crystal & space group & system & theory & remark & formation energy [eV/atom] & lab value \\
\hline
AuPaTh₂As₂ & P3̄m1 & without spin polarization & r2SCAN+rVV10 & - & -1.1 & - \\
NbTiSc$_2$CN$_3$ & #186 & - & DFT-PBEsol & - & -1.6 & - \\
ScPbTlCl$_6$ & #163 & - & r2SCAN+rVV10 & - & -1.8 & - \\
TiV2MoO6 & R3 & - & DFT-HSE06 & doubtful: it includes the strain energy of another functional's geometry & -2.6 & - \\
ZnFe$_3$Nb$_2$ & #194 & - & DFT-r2SCAN & - & -0.1 & - \\
ZnS2 & Pa-3 & - & vdW-DF3-opt2 & - & -0.5 & - \\
Rb2CuAuC4 & P4/mmm & 1 + 1 superlattice & PET-MAD-S 1.6 (machine-learned potential) & - & 0.1 & - \\
orthorhombic silver thiocyanate & - & - & DFT-r2SCAN & - & 0.2 & AgSCN (thiocyanate, C2/c): formation enthalpy = 21 kcal/mol (298 K) \\